Calculated properties

1. Ca2NH (dicalcium nitride hydride) (space group No. 166), gap: HSE06, wavelength: 589, thickness: 500: DFT-r2SCAN theoretical Kane energy at the minimum direct band gap 0.02 eV